Task: estimate the HSE06 hybrid DFT result for substitutional P on the O site in Si-N-O glass (40 at.% N and 20 at.% O, balance Si) (remark: this method missed its lab check in oxides; a learned potential made the glass).
Answer: standard deviation over sites of the vertical level above valence band (charge +1 to 0) 0.39 eV, standard deviation over sites of the vertical level above valence band (charge 0 to -1) 0.60 eV and standard deviation over sites of the vertical level above valence band (charge -1 to 0) 0.80 eV